We ran HSE06 with spin–orbit coupling on electrons in Ag3SbSe4 (I-42m) and found that its maximum PF/τ at 300 K with a Seebeck coefficient of at least 100 μV/K in magnitude is 1.0 ×10¹⁰ W/(m K² s) and its maximum PF/τ at 600 K with a Seebeck coefficient of at least 100 μV/K in magnitude is 2.9 ×10¹⁰ W/(m K² s). We ran r2SCAN with spin–orbit coupling on mobile holes (h⁺) in orthorhombic ZrMgN$_2$ (No. 62) and found that its highest power factor normalised by the relaxation time at 300 K is 5.2 ×10¹⁰ W/(m K² s), its highest power factor normalised by the relaxation time at 600 K is 17 ×10¹⁰ W/(m K² s) and its highest power factor normalised by the relaxation time at 900 K is 37 ×10¹⁰ W/(m K² s). We ran r2SCAN with spin–orbit coupling on n-type carriers in monoclinic CsSiP$_2$O$_7$F (No. 4) and found that its highest power factor normalised by the relaxation time at 300 K is 3.0 ×10¹⁰ W/(m K² s), its highest power factor normalised by the relaxation time at 600 K is 8.1 ×10¹⁰ W/(m K² s) and its highest power factor normalised by the relaxation time at 900 K is 14 ×10¹⁰ W/(m K² s). We ran r2SCAN with spin–orbit coupling on mobile holes (h⁺) in monoclinic AuCuS$_4$ (No. 13) (remark: The undoped crystal's own electrons and holes change the coefficient by 10 μV/K or more up to 10¹⁸ per cm³ at 300 K, up to 10¹⁹ at 600 K and up to 10²⁰ at 900 K, and the second set's often at heavier doping and lower temperature too. Those values, of which some even have their sign reversed, hang on the gap, and on giving electrons and holes the same relaxation time. r2SCAN usually makes a gap too narrow. HSE06 gives these bands a gap of 0.71 eV) and found that its maximum PF/τ at 300 K with a Seebeck coefficient of at least 100 μV/K in magnitude is 7.3 ×10¹⁰ W/(m K² s) and its maximum PF/τ at 600 K with a Seebeck coefficient of at least 100 μV/K in magnitude is 28 ×10¹⁰ W/(m K² s). When electrons in half-Heusler VRuSb (F-43m) is calculated with r2SCAN with spin–orbit coupling (remark: The undoped crystal's own electrons and holes change the coefficient by 10 μV/K or more up to 10¹⁹ per cm³ at 600 K and up to 10²⁰ at 900 K, and the second set's often at heavier doping and lower temperature too. Those values hang on the gap, and on giving electrons and holes the same relaxation time. HSE06 gives these bands a gap of 1.05 eV), the highest power factor normalised by the relaxation time at 300 K is 17 ×10¹⁰ W/(m K² s), the highest power factor normalised by the relaxation time at 600 K is 63 ×10¹⁰ W/(m K² s) and the highest power factor normalised by the relaxation time at 900 K is 100 ×10¹⁰ W/(m K² s). When holes in Hf2TeS6 (C2/m) is calculated with HSE06 with spin–orbit coupling, the highest power factor normalised by the relaxation time at 300 K is 15 ×10¹⁰ W/(m K² s), the highest power factor normalised by the relaxation time at 600 K is 29 ×10¹⁰ W/(m K² s) and the highest power factor normalised by the relaxation time at 900 K is 36 ×10¹⁰ W/(m K² s). When mobile holes (h⁺) in orthorhombic Ge$_3$Te$_2$Se (No. 59) is calculated with HSE06 with spin–orbit coupling, the highest power factor normalised by the relaxation time at 300 K is 22 ×10¹⁰ W/(m K² s), the highest power factor normalised by the relaxation time at 600 K is 66 ×10¹⁰ W/(m K² s) and the highest power factor normalised by the relaxation time at 900 K is 110 ×10¹⁰ W/(m K² s). We ran r2SCAN with spin–orbit coupling on n-type carriers in ZrAl3-type TlPd$_3$ (No. 139) (remark: The undoped crystal's own electrons and holes change the coefficient by 10 μV/K or more up to 10²¹ per cm³ at 300 K, up to 10²¹ at 600 K and up to 10²¹ at 900 K, and the second set's often at heavier doping and lower temperature too. Those values, of which some even have their sign reversed, hang on the overlap, and on giving electrons and holes the same relaxation time) and found that its highest power factor normalised by the relaxation time at 600 K is 1.0 ×10¹⁰ W/(m K² s) and its highest power factor normalised by the relaxation time at 900 K is 13 ×10¹⁰ W/(m K² s). When holes in Ba2GeSe4 (P21/m) is calculated with r2SCAN with spin–orbit coupling, the highest power factor normalised by the relaxation time at 300 K is 8.7 ×10¹⁰ W/(m K² s), the highest power factor normalised by the relaxation time at 600 K is 20 ×10¹⁰ W/(m K² s) and the highest power factor normalised by the relaxation time at 900 K is 28 ×10¹⁰ W/(m K² s). When electrons in Ba3SrS4 (Cmmm) is calculated with r2SCAN with spin–orbit coupling, the highest power factor normalised by the relaxation time at 300 K is 10 ×10¹⁰ W/(m K² s), the highest power factor normalised by the relaxation time at 600 K is 29 ×10¹⁰ W/(m K² s) and the highest power factor normalised by the relaxation time at 900 K is 53 ×10¹⁰ W/(m K² s). When electrons in CaUO4 (R-3m) is calculated with r2SCAN with spin–orbit coupling (remark: The electrons are so heavy that they may hop rather than move in bands, which the calculation assumes), the highest power factor normalised by the relaxation time at 300 K is 20 ×10¹⁰ W/(m K² s), the highest power factor normalised by the relaxation time at 600 K is 21 ×10¹⁰ W/(m K² s) and the highest power factor normalised by the relaxation time at 900 K is 19 ×10¹⁰ W/(m K² s). When n-type carriers in rhombohedral CaTiS$_3$O$_{12}$ (No. 161) is calculated with r2SCAN with spin–orbit coupling (remark: The electrons are so heavy that they may hop rather than move in bands, which the calculation assumes), the highest power factor normalised by the relaxation time at 300 K is 6.5 ×10¹⁰ W/(m K² s), the highest power factor normalised by the relaxation time at 600 K is 5.2 ×10¹⁰ W/(m K² s) and the highest power factor normalised by the relaxation time at 900 K is 4.5 ×10¹⁰ W/(m K² s). We ran HSE06 with spin–orbit coupling on mobile holes (h⁺) in trigonal Al$_2$CaC$_2$ (No. 164) and found that its highest power factor normalised by the relaxation time at 300 K is 20 ×10¹⁰ W/(m K² s), its highest power factor normalised by the relaxation time at 600 K is 53 ×10¹⁰ W/(m K² s) and its highest power factor normalised by the relaxation time at 900 K is 85 ×10¹⁰ W/(m K² s). When mobile holes (h⁺) in tetragonal SrHI (No. 129) is calculated with r2SCAN with spin–orbit coupling, the highest power factor normalised by the relaxation time at 300 K is 4.0 ×10¹⁰ W/(m K² s), the highest power factor normalised by the relaxation time at 600 K is 10 ×10¹⁰ W/(m K² s) and the highest power factor normalised by the relaxation time at 900 K is 19 ×10¹⁰ W/(m K² s). We ran HSE06 with spin–orbit coupling on n-type carriers in tetragonal TaAgO$_3$ and found that its highest power factor normalised by the relaxation time at 300 K is 22 ×10¹⁰ W/(m K² s), its highest power factor normalised by the relaxation time at 600 K is 56 ×10¹⁰ W/(m K² s) and its highest power factor normalised by the relaxation time at 900 K is 91 ×10¹⁰ W/(m K² s). When mobile holes (h⁺) in hexagonal GeSe is calculated with r2SCAN with spin–orbit coupling (remark: The undoped crystal's own electrons and holes change the coefficient by 10 μV/K or more up to 10¹⁹ per cm³ at 300 K, up to 10²⁰ at 600 K and up to 10²⁰ at 900 K, and the second set's often at heavier doping and lower temperature too. Those values, of which some even have their sign reversed, hang on the gap, and on giving electrons and holes the same relaxation time. r2SCAN usually makes a gap too narrow. HSE06 gives these bands a gap of 0.21 eV), the highest power factor normalised by the relaxation time at 300 K is 4.1 ×10¹⁰ W/(m K² s), the highest power factor normalised by the relaxation time at 600 K is 10 ×10¹⁰ W/(m K² s) and the highest power factor normalised by the relaxation time at 900 K is 17 ×10¹⁰ W/(m K² s). When n-type carriers in monoclinic Pt$_2$AgS$_4$ (No. 10) is calculated with HSE06 with spin–orbit coupling, the highest power factor normalised by the relaxation time at 300 K is 7.6 ×10¹⁰ W/(m K² s), the highest power factor normalised by the relaxation time at 600 K is 23 ×10¹⁰ W/(m K² s) and the highest power factor normalised by the relaxation time at 900 K is 41 ×10¹⁰ W/(m K² s). We ran HSE06 with spin–orbit coupling on mobile holes (h⁺) in rhombohedral BaSiF$_6$ (No. 166) and found that its highest power factor normalised by the relaxation time at 300 K is 8.1 ×10¹⁰ W/(m K² s), its highest power factor normalised by the relaxation time at 600 K is 18 ×10¹⁰ W/(m K² s) and its highest power factor normalised by the relaxation time at 900 K is 22 ×10¹⁰ W/(m K² s). When n-type carriers in monoclinic AgBO$_2$ (No. 15) is calculated with HSE06 with spin–orbit coupling, the highest power factor normalised by the relaxation time at 300 K is 4.5 ×10¹⁰ W/(m K² s), the highest power factor normalised by the relaxation time at 600 K is 12 ×10¹⁰ W/(m K² s) and the highest power factor normalised by the relaxation time at 900 K is 22 ×10¹⁰ W/(m K² s). When n-type carriers in double perovskite NbCoSr$_2$O$_6$ (No. 225) is calculated with r2SCAN+U with spin–orbit coupling, the highest power factor normalised by the relaxation time at 300 K is 39 ×10¹⁰ W/(m K² s), the highest power factor normalised by the relaxation time at 600 K is 69 ×10¹⁰ W/(m K² s) and the highest power factor normalised by the relaxation time at 900 K is 94 ×10¹⁰ W/(m K² s). We ran r2SCAN with spin–orbit coupling on electrons in LiGaS2 (Pna21) and found that its highest power factor normalised by the relaxation time at 300 K is 21 ×10¹⁰ W/(m K² s), its highest power factor normalised by the relaxation time at 600 K is 39 ×10¹⁰ W/(m K² s) and its highest power factor normalised by the relaxation time at 900 K is 54 ×10¹⁰ W/(m K² s). We ran HSE06 with spin–orbit coupling on mobile holes (h⁺) in rhombohedral La$_4$Ca$_3$O$_9$ (No. 146) and found that its highest power factor normalised by the relaxation time at 300 K is 10 ×10¹⁰ W/(m K² s) and its highest power factor normalised by the relaxation time at 600 K is 12 ×10¹⁰ W/(m K² s). We ran r2SCAN with spin–orbit coupling on holes in TbCu4In (F-43m) (remark: The undoped crystal's own electrons and holes change the coefficient by 10 μV/K or more up to 10²⁰ per cm³ at 300 K, up to 10²¹ at 600 K and up to 10²¹ at 900 K, and the second set's often at heavier doping and lower temperature too. Those values hang on the overlap, and on giving electrons and holes the same relaxation time. r2SCAN can close a real gap. In the DFT code and without spin-orbit coupling, HSE06 gives these bands no gap) and found that its highest power factor normalised by the relaxation time at 300 K is 20 ×10¹⁰ W/(m K² s), its highest power factor normalised by the relaxation time at 600 K is 77 ×10¹⁰ W/(m K² s) and its highest power factor normalised by the relaxation time at 900 K is 110 ×10¹⁰ W/(m K² s). When n-type carriers in cubic ReTeS (No. 216) is calculated with r2SCAN with spin–orbit coupling (remark: The undoped crystal's own electrons and holes change the coefficient by 10 μV/K or more up to 10¹⁹ per cm³ at 300 K, up to 10²⁰ at 600 K and up to 10²¹ at 900 K, and the second set's often at heavier doping and lower temperature too. Those values, of which some even have their sign reversed, hang on the gap, and on giving electrons and holes the same relaxation time. r2SCAN usually makes a gap too narrow. HSE06 gives these bands a gap of 0.43 eV), the highest power factor normalised by the relaxation time at 300 K is 6.6 ×10¹⁰ W/(m K² s), the highest power factor normalised by the relaxation time at 600 K is 16 ×10¹⁰ W/(m K² s) and the highest power factor normalised by the relaxation time at 900 K is 21 ×10¹⁰ W/(m K² s).